Computed values

According to Stillinger-Weber (force field), ordered Cd₀.₂₅Hg₀.₅Zn₀.₂₅S (Amm2) has a unit cell volume (16 atoms) of 378.5 Å³. At the MACE-MPA-0 (machine-learned potential) level, CsIrS₂ (R-3m) shows a unit cell volume (hexagonal axes) of 321.0 Å³ and a number of atoms in the cell of 12. At the DFT-PBEsol level, Li2MgF4 (Cmmm) shows a unit cell volume (Z = 2) of 143.7 Å³. At the DFT-PBEsol level, Co4BC (I422) shows a unit cell volume of 99.05 Å³ and a number of atoms in the cell of 12. According to DFT-r2SCAN, CrAg5 (Cmmm) has a unit cell volume of 206.3 Å³ and a number of atoms in the cell of 12. According to PET-MAD-S 1.6 (machine-learned potential), Cu7Al (P-6m2) has a unit cell volume of 94.48 Å³ and a number of formula units Z of 1. According to DFT-r2SCAN, YRuPd2B (P4/mmm) has a unit cell volume (Z = 1) of 75.55 Å³. At the DFT-HSE06 level, Cs2LiLuF6 (P-3m1) shows a unit cell volume of 200.0 Å³, a number of formula units Z of 1 and a volume per atom of 20.00 Å³. At the DFT-r2SCAN level, Li₂EuBO₄ (I-42m) shows a unit cell volume (Z = 2) of 147.5 Å³. According to DFT-r2SCAN, B2 CoGa (Pm-3m) has a unit cell volume of 23.19 Å³ and a number of formula units Z of 1. According to DFT (LDA), NbFeAs (F-43m) has a unit cell volume of 174.5 Å³, a number of formula units Z of 4 and a volume per atom of 14.54 Å³. At the DFT-r2SCAN level, Pb2ZrSnO6 (Pmm2) shows a unit cell volume (10 atoms) of 142.4 Å³. At the rev-vdW-DF2 level, Cs₃Bi₂Br₉ (P-3m1) shows a unit cell volume of 535.5 Å³, a number of formula units Z of 1 and a volume per atom of 38.25 Å³. At the PET-OMAD-S (machine-learned potential) level, SrCaB₄C₄ (P4/mcc) shows a unit cell volume of 220.1 Å³ and a number of formula units Z of 2. According to MACE-MPA-0 (machine-learned potential), SiO₂ (C2/c) has a unit cell volume of 378.6 Å³, a number of formula units Z of 8 and a volume per atom of 15.77 Å³. At the DFT-PBE level, Na₆CrAs₄ (P6₃mc) shows a unit cell volume of 545.8 Å³, a number of formula units Z of 2 and a volume per atom of 24.81 Å³. According to MACE-MPA-0 (machine-learned potential), Zr₂V₂CN₃ (Cmmm) has a unit cell volume (Z = 2) of 172.8 Å³ and a volume per atom of 10.80 Å³. According to r²SCAN+rVV10, Ag₆BiO₈(CO₃) (Imm2) has a unit cell volume of 492.1 Å³ and a number of atoms in the cell of 38. At the DFT (LDA) level, TiMoSe2Te2 (P-6m2) shows a unit cell volume of 134.1 Å³ and a number of formula units Z of 1. According to DFT-r2SCAN, CaMg₉Au₂ (I4₁/amd) has a unit cell volume of 1069 Å³ and a number of formula units Z of 4. At the MACE-MPA-0 (machine-learned potential) level, ordered CuGa₀.₅Al₀.₅S₂ (I-42m) shows a unit cell volume (16 atoms) of 304.1 Å³ and a volume per atom of 19.01 Å³. At the DFT-r2SCAN level, MgHf₂Ni₄Al (P312) shows a unit cell volume (24 atoms) of 349.0 Å³. At the DFT-HSE06 level, α-SnO (P4/nmm) shows a unit cell volume of 73.20 Å³ and a number of formula units Z of 2. At the DFT (LDA) level, Mg₂C₃ (C2/m) shows a unit cell volume (Z = 2) of 106.2 Å³ and a volume per atom of 10.62 Å³. At the DFT-PBE level, zinc-blende InP (F-43m) shows a unit cell volume (8 atoms) of 211.1 Å³. At the SevenNet-l3i5+D3(BJ) (machine-learned potential) level, InSeF (C2/m) shows a unit cell volume (Z = 4) of 253.0 Å³. At the PET-OMAD-S (machine-learned potential) level, Hf₂TiNbN₄ (R3m) shows a unit cell volume (hexagonal axes, 24 atoms) of 255.3 Å³. At the DFT-PBEsol level, Ag₂CdGeS₂Se₂ (Fmm2) shows a unit cell volume of 766.1 Å³ and a number of atoms in the cell of 32. According to DFT-PBEsol, B19 WIr (Pmma) has a unit cell volume (Z = 2) of 58.84 Å³. According to DFT-HSE06, BaIn (P-1) has a unit cell volume (Z = 4) of 310.3 Å³. At the DFT-r2SCAN level, I2O5 (Pc) shows a unit cell volume (14 atoms) of 228.3 Å³ and a volume per atom of 16.31 Å³. According to optB88-vdW, ordered Y₃Sn₀.₅Ge₀.₅C (Fm-3m) has a unit cell volume of 917.8 Å³ and a number of atoms in the cell of 40.